Calculated properties

With PET-OMat-S (machine-learned potential), we obtain for hafnium zirconium nitride (HfZr2N) (space group Immm, #71) a volume of 18.1 Å³/atom.
Calculations on thallium ruthenium oxide (Tl6RuO6) (space group R-3, #148) with HSE06 hybrid DFT yield a calculated band gap in one spin channel of 1.48 eV.
Calculations on rubidium lithium cadmium sulfide (RbLiCdS2) (space group I-4m2, #119) with r2SCAN+rVV10 yield a calculated VBM–CBM gap of 2.51 eV.
With r2SCAN+rVV10, we obtain for the LiZn(100)/GaBO3(10-11) interface a shortest distance across the interface of 1.82 Å and an interface dipole Δ of -0.205 eV.
With r2SCAN meta-GGA, we obtain for Sc11Ru4 (space group Fm-3m) a density of 5.03 g/cm^3, an energy relative to competing phases of -6 meV atom⁻¹, a cohesive energy per atom of 5.04 eV/atom and a total DOS at the Fermi energy of 0.45 per eV per atom.
With phonons alone in PBEsol, with the spins held in order, at 300 K, we obtain for Fe3Ni4H (space group I4/mmm) an electronic mean free path ℓ (300 K, phonon scattering only) of 43.13 nm and a ρ_ph(300 K) of 3.81 μΩ cm.
With HSE06 hybrid DFT, we obtain for thallium tin tantalum sulfide (Tl3Sn2TaS6) (space group C2/m, #12) a calculated smallest direct band-gap energy E_g,dir of 0.98 eV, a calculated band gap with SOC of 0.74 eV and a calculated min. direct gap (incl. SOC) of 0.86 eV.
Calculations on interstitial H (H_i) in LiSi2N3 (space group Cmc21, #36) (in the growth that favours it most) with r2SCAN with HSE06 band edges yield a formation energy at the VBM for charge state +1 of -1.36 eV and a formation energy at the VBM for charge state -1 of 6.34 eV.
Calculations on silver chromium titanium sulfide (AgCrTiS4) (space group P2/m, #10) with r2SCAN meta-GGA yield a ΔE_f of -1.05 eV/atom.
With r2SCAN meta-GGA, we obtain for rhodium zinc boride (Rh18Zn11B8) (space group P4/mbm, #127) a ⟨V_Bader⟩(Rh) of 15.2 Å³, a ⟨V_Bader⟩(Zn) of 10.9 Å³ and a ⟨V_Bader⟩(B) of 6.6 Å³.
With DFT (PBEsol), we obtain for intermetallic ZrPdCuSn (space group F-43m, #216) a compression modulus of 148 GPa.
Calculations on ordered HfGe0.5Si0.5 (space group P21/m, #11) with r2SCAN meta-GGA yield a lightness in the CIE L*a*b* color space of 76, an a* (CIELAB colour) of 2, a CIELAB yellow-blue coordinate b* of 5 and a C* (CIELAB color) of 6.
Calculations on intermetallic YTi2Al4 (space group I4/mmm, #139) with DFT (PBEsol) yield a single-crystal elastic constant C33 of 150.9 GPa, a single-crystal elastic constant C44 of 70.89 GPa, a VRH Poisson's ratio of 0.234, a speed of sound (longitudinal, polycrystalline) of 6.951 km s⁻¹, a transverse elastic wave velocity in the polycrystal of 4.093 km s⁻¹ and a Debye temperature Θ_D from the average sound velocity of 515.5 K.
Calculations on strontium hafnium arsenide (SrHfAs2) (space group R3m, #160) with r2SCAN+rVV10 yield a V_zz(Sr) of -6.29 ×10²¹ V/m², a Sr quadrupolar asymmetry parameter η_Q of 0.00, a magnitude of the Sr quadrupole coupling constant of 46.4 MHz, a highest Sr NQR frequency of 7.73 MHz, a V_zz(Hf) of -6.55 ×10²¹ V/m² and a Hf quadrupolar asymmetry parameter η_Q of 0.00.
With r2SCAN+rVV10, we obtain for the CdO(100)/AlF3(10-14) interface a work of separation per unit area of 0.588 J/m^2, a shortest distance across the interface of 1.82 Å and an interface dipole Δ of -2.73 eV.
With r2SCAN meta-GGA, we obtain for intermetallic V2Fe3Ni4 (space group C2/m, #12) an elastic tensor component C11 of 298 GPa, an elastic tensor component C12 of 141 GPa, an elastic tensor component C13 of 109 GPa, an elastic tensor component C22 of 224 GPa, an elastic tensor component C23 of 168 GPa and an elastic tensor component C33 of 282 GPa.
Calculations on Zn16Si16Sb31O (space group C2) with HSEsol yield a net magnetic moment μ of 0.00 Bohr magnetons per atom.
With Boltzmann equation in r2SCAN, with Cu's mass set to 7, we obtain for Cu2BeSiS4 (space group I-4) (temperature: 300, mass of: Cu, mass: 7.0) a wave-like tunneling fraction of the lattice thermal conductivity at 300 K from the Boltzmann transport equation in r2SCAN with the mass of one element altered of 0.24 %, a relative weight of four-phonon processes in the scattering of heat-conducting phonons at 300 K after changing the mass of one atomic species (r2SCAN Boltzmann transport) of 10.7 %, a κ-weighted median phonon MFP at 300 K with mass substitution on one element (Boltzmann transport, r2SCAN meta-GGA) of 237.3 nm, a r2SCAN phonon thermal conductivity in the a direction at 300 K from Boltzmann transport theory with one element's mass artificially altered of 41.59 W m-1 K-1, a κ_L along b at 300 K (r2SCAN, phonon BTE, modified mass for one element) of 41.59 W m-1 K-1 and a r²SCAN Boltzmann transport lattice thermal conductivity κ_lat along c at 300 K with an artificial mass for one element of 45.75 W m-1 K-1.
Calculations on ordered Rb1.5K0.5MoO4 (space group P-3m1, #164) with r2SCAN meta-GGA yield a m_h (∥ ab) of 8.2 m₀ and a m*_h,∥c of 20 m₀.
With DFT-LDA, we obtain for hafnium tantalum niobium carbide (Hf3Ta2NbC6) (space group P-3m1, #164) (on the lattice of Ti3Ta2NbC6) a calculated VBM–CBM gap of 0.00 eV.
With DFT (PBEsol), we obtain for Pd8TeSe (space group C2) a ΔE_f of -0.16 eV/atom.
With r2SCAN with HSE06 band edges, we obtain for a TaPd2 contact on 6H-SiC(0001) (remark: this method failed its lab check) a Φ_Bn of 1.10 eV and a Φ_Bp of 1.81 eV.
With r2SCAN + SOC, we obtain for intermetallic Co2Pd8Pt (space group C2/m, #12) a m_orb(Co) for M ∥ b of 0.080 μ_B and a m_orb(Pt) for M ∥ b of 0.125 μ_B.
Calculations on yttrium zinc carbide (Y3ZnC3) (space group Pmma, #51) with r2SCAN+rVV10 yield a DOS at E_F of 0.27 per eV per atom.